Computed values

We ran HSE06+D3 on HgHI in P1 and found that its unit cell volume is 184.2 Å³, its number of atoms in the cell is 6 and its volume per atom is 30.69 Å³.
When RbKCd₂As₂ in P3̄m1 is calculated with DFT-PBEsol, the volume of the unit cell (6 atoms) is 182.4 Å³.
We ran DFT-r2SCAN on Ti₂CrSn₄ in Ama2 and found that its volume of the unit cell (28 atoms) is 582.4 Å³.
We ran revPBE+D3(BJ) on Ag₅CuGaSn in Pmm2 and found that its unit-cell volume is 132.5 Å³ and its number of atoms in the cell is 8.
We ran DFT-r2SCAN on Sc7Zr3 in C2/m and found that its unit cell volume (Z = 2) is 483.6 Å³.
We ran DFT-r2SCAN on Ca₂Mg₃CdNiS₇ in P1 and found that its conventional cell volume (14 atoms) is 267.5 Å³ and its volume per atom is 19.11 Å³.
We ran DFT (LDA) on K₂PdS₂ in Immm and found that its unit cell volume is 223.2 Å³ and its number of formula units Z is 2.
When Zn₁₆Si₁₆Sb₃₁O in C2 is calculated with HSEsol, the unit cell volume is 3418 Å³ and the number of formula units Z is 2.
We ran DFT-r2SCAN on BiFeO₃ in Pm (remark: not the ground state) and found that its unit cell volume (5 atoms) is 68.47 Å³.
We ran DFT-PBEsol on Sc₃Rh₂Ag₃ in P6̄2m and found that its conventional cell volume (Z = 1) is 141.3 Å³.
When Cu₅Zn₂Al₂ in C2/m is calculated with DFT-r2SCAN, the volume of the conventional unit cell (Z = 2) is 225.0 Å³.
When Li4CaN2 in I41/amd is calculated with DFT-PBEsol, the cell volume V (28 atoms) is 353.7 Å³ and the volume per atom is 12.63 Å³.
We ran r²SCAN+rVV10 on TiNb3S6 in Pm and found that its volume of the unit cell is 178.9 Å³, its number of formula units Z is 1 and its volume per atom is 17.89 Å³.
We ran GFN1-xTB (tight binding) on HfZr₃Se₂S₆ in C2 and found that its unit cell volume is 588.0 Å³ and its number of formula units Z is 2.
We ran DFT-r2SCAN on KNaPb₂F₆ in P2₁/c and found that its cell volume V is 347.2 Å³, its number of formula units Z is 2 and its volume per atom is 17.36 Å³.
When TiNb₂TaC₄ in Pmm2 is calculated with PET-OMat-S (machine-learned potential), the volume of the unit cell is 88.79 Å³ and the number of atoms in the cell is 8.
We ran DFT (LDA) on B2 PdCu and found that its cell volume V (Z = 1) is 25.10 Å³ and its volume per atom is 12.55 Å³.
We ran DFT-r2SCAN on Li₂ScTiB₆ in P3m1 and found that its unit cell volume is 205.0 Å³, its number of atoms in the cell is 20 and its volume per atom is 10.25 Å³.
We ran DFT-r2SCAN on Pd₃Pt₃Cu₂Zn₄ in P4/mmm and found that its unit cell volume is 165.1 Å³ and its number of atoms in the cell is 12.
We ran SG4 on HfTiIr₂Ag₂Ga₂ in P4̄m2 and found that its conventional cell volume (8 atoms) is 125.0 Å³.
When WPt₃Zn₂ in P4/mmm is calculated with PET-OMat-S (machine-learned potential), the volume of the unit cell is 89.95 Å³ and the number of atoms in the cell is 6.
When ErSmFe₁₇C₂ in Cm is calculated with DFT-PBE, the volume of the conventional unit cell is 530.0 Å³ and the number of atoms in the cell is 42.
We ran DFT-r2SCAN on MnCo in Cmmm and found that its volume of the unit cell is 242.2 Å³ and its number of formula units Z is 10.
We ran DFT-r2SCAN on Mg₃Pd₄Si in I4/mmm and found that its conventional cell volume is 241.0 Å³, its number of atoms in the cell is 16 and its volume per atom is 15.06 Å³.
We ran DFT-PBEsol on TiNb₂N₃ in P4/mmm and found that its volume of the unit cell is 121.6 Å³ and its number of atoms in the cell is 12.
When Hf3Fe in P4/mmm is calculated with MS0, the cell volume (4 atoms) is 73.47 Å³ and the volume per atom is 18.37 Å³.
We ran HSE06+D3(BJ) on CI₂OS in P2₁/c and found that its unit-cell volume (20 atoms) is 549.5 Å³.
We ran DFT-HSE06 on Ba₃In₂P₄ in C2/c and found that its unit-cell volume (36 atoms) is 1088 Å³.
We ran PET-OMAD-S (machine-learned potential) on Sc₅Al₂N₇ in R3̄m and found that its volume of the unit cell (hexagonal axes) is 433.6 Å³ and its number of formula units Z is 3.
When Zr₃Si₂B₄ in Immm is calculated with DFT-PBE, the volume of the conventional unit cell (Z = 2) is 231.5 Å³.
We ran DFT-r2SCAN on ZrTiN₂ in R3̄m and found that its cell volume (hexagonal axes) is 129.8 Å³ and its number of atoms in the cell is 12.
When YPd₅S in P4/mmm is calculated with DFT-r2SCAN, the unit cell volume is 116.2 Å³, the number of atoms in the cell is 7 and the volume per atom is 16.60 Å³.